First-principles data

Crystal & Space group & Theory & Result \\
\hline
wulfenite (lead molybdenum oxide) & - & r²SCAN+rVV10 & unit cell volume (Z = 4) 352.6 Å³ \\
La$_2$O$_2$BrI & P4mm & r²SCAN+D3(BJ) & unit cell volume 143.7 Å³; number of formula units Z 1 \\
Sr$_6$SnPbO$_2$ & I4/mmm & DFT (PBE) & volume of the conventional unit cell 557.3 Å³; number of formula units Z 2 \\
Mg$_2$ZnS$_2$Se & Cmc2$_1$ & DFT (PBEsol) & cell volume (Z = 4) 540.6 Å³; volume per atom 22.53 Å³ \\
BeAl$_2$Te$_4$ & I-4 & DFT (LDA) & volume of the unit cell 386.2 Å³; number of formula units Z 2 \\
La$_2$NiCoO$_6$ & R-3 & r²SCAN+U & unit-cell volume (hexagonal axes) 343.5 Å³; number of atoms in the cell 30 \\
SnPb$_3$S$_8$ & P422 & DFT (PBEsol) & conventional cell volume (12 atoms) 271.4 Å³; volume per atom 22.62 Å³ \\
Ba$_2$Sr$_2$Pd & P4/mmm & DFT (PBEsol) & cell volume 228.8 Å³; number of formula units Z 1; volume per atom 45.75 Å³ \\
NbRh & P4/mmm & DFT (r2SCAN) & conventional cell volume 31.26 Å³; number of atoms in the cell 2 \\
zircon erbium vanadate & - & DFT (r2SCAN) & conventional cell volume 310.8 Å³; number of atoms in the cell 24 \\
K$_2$Ca$_2$I$_5$Br & P1 & DFT (r2SCAN) & volume of the conventional unit cell 437.5 Å³; number of formula units Z 1 \\
BaCd$_2$N$_2$ & P-3m1 & DFT (r2SCAN) & volume of the unit cell 89.45 Å³; number of formula units Z 1 \\
Y$_2$SiSe & I4$_1$/amd & r²SCAN+rVV10 & volume of the conventional unit cell 391.2 Å³; number of atoms in the cell 16 \\
AgAlO2 & P63/mmc & DFT (r2SCAN) & cell volume 87.98 Å³; number of formula units Z 2 \\
Zr$_2$SeS & Ama2 & PET-OMat-S (machine-learned potential) & unit cell volume 623.8 Å³; number of formula units Z 8 \\
phenacite-type trigermanium tetranitride & - & DFT (r2SCAN) & unit cell volume (Z = 2) 173.7 Å³; volume per atom 12.41 Å³ \\